First-principles data

compound & symmetry & system & method & remark & result \\
\hline
delta-WN & P-6m2, hexagonal & - & r²SCAN & the crystal is unstable & energy released upon reaction with solid Ni 0.72 eV per Ni atom \\
Sr12RhPd6 & R-3, rhombohedral & - & r²SCAN & - & ΔEf -0.4 eV atom⁻¹ \\
SrHgBe2F8 & C2/m, monoclinic & - & HSE06 & - & computed band-gap energy 5.6 eV \\
CaAg2RuF8 & P2/m, monoclinic & - & r²SCAN & - & computed hydrostatic deformation potential of the lowest direct gap (dE/d ln V) 0.49 eV; logarithmic derivative of the magnetic moment with respect to volume 0.22; bulk modulus of elasticity 20.2 GPa \\
CaZr2O5 & Cmcm, orthorhombic & - & r²SCAN & - & density ρ 4.26 g cm⁻³; energy above the convex hull of competing phases 36 meV per atom; cohesive energy 7.06 eV atom⁻¹ \\
GaAlB2N4 & R3m, rhombohedral & +2% biaxial strain in the (0001) plane, other dimensions held & HSE06+BSE & - & lowest direct exciton binding energy 0.402 eV; lowest optically allowed excitonic transition energy 4.344 eV; refractive index at 589 nm including excitonic effects 2.253 \\
HfZn4 & Imma, orthorhombic & - & r²SCAN & - & resistivity–mean free path product along the worst axis 17.1 ×10⁻¹⁶ Ω m² \\
Zn3Al5 & R-3m & - & HSE06 & doubtful: it includes the strain energy of another functional's geometry & ΔEf 0.0 eV atom⁻¹ \\
Ga2AlAs3 & Cmc21 & - & optPBE-vdW & - & computed band-gap energy 0.5 eV \\
Sr8PtBi5 & I-4, tetragonal & - & r²SCAN+rVV10 & - & density ρ 6.49 g cm⁻³; energy above the convex hull of competing phases 66 meV per atom; cohesive energy 3.49 eV atom⁻¹; density of states at the Fermi level 0.59 per eV per atom \\
SrZrO3 (010) [Pnma] on a WC (10-10) [P-6m2] substrate & - & - & r²SCAN+rVV10 & this method missed its lab check & film ε∞,zz (z along the surface normal) 4.25 \\
Mn2ScO4 & Imma, orthorhombic & - & r²SCAN+U & - & elastic tensor component C11 256 GPa; elastic tensor component C12 88.6 GPa; elastic tensor component C13 113 GPa; elastic tensor component C22 271 GPa; elastic tensor component C23 116 GPa; elastic tensor component C33 178 GPa \\